Calculated properties

Calculations on Y3Sc2InN6 (P4/mmm) with HSE06 yield a theoretical band gap of 1.22 eV.